Simulation summary

## MnAuO3 [P21/m]
DFT-PBEsol results
remark: not the ground state
total spin moment per formula unit: 3.90 μB

## Pd4Ru3CoSi4 [I-42m]
HSE12s results
remark: another spin order may be lower
total spin moment per formula unit: 4.98 μB

## Co4Ir3 [I4/mmm]
r2SCAN+rVV10 results
remark: other calculations of this phase find no net moment
total spin moment per formula unit: 9.13 μB

## CaCuP2O7 [P21/c]
DFT (r2SCAN) results
total spin moment per formula unit: 0.00 μB

## Rh2KP2 [I4/mmm]
DFT (r2SCAN) results
total spin moment per formula unit: 0.00 μB

## Ti2VMo2 [I4/mmm]
DFT (r2SCAN) results
remark: the magnetic order is undecided
total spin moment per formula unit: 1.24 μB

## Mg2SCl2 [P-3m1]
DFT (r2SCAN) results
total spin moment per formula unit: 0.00 μB

## Rh5Ir5Mn2 [Pmmm]
TM results
remark: another spin order may be lower
total spin moment per formula unit: 4.00 μB

## VTiCs2F6 [C2/m]
r2SCAN+U results
remark: the magnetic order is undecided
total spin moment per formula unit: 1.0 μB

## Li3SbO4 [C2/m]
DFT (r2SCAN) results
total spin moment per formula unit: 0.00 μB

## CoZnK2F6 [P4/mmm]
r2SCAN+U results
total spin moment per formula unit: 0.00 μB

## FeBaSi [P2_1/m]
DFT (r2SCAN) results
total spin moment per formula unit: 0.00 μB

## V4GaTe8 [F-43m]
r2SCAN+rVV10 results
total spin moment per formula unit: 7.00 μB

## CuAuPtFe [I-4m2]
PBEsol+SOC results
remark: another spin order may be lower
total spin moment per formula unit: 3.51 μB

## Al2Ni3FeLu2 [Pn-3m]
DFT (r2SCAN) results
total spin moment per formula unit: 0.00 μB

## TlBiSeI2 [P21/m]
r2SCAN+rVV10 results
total spin moment per formula unit: 0.00 μB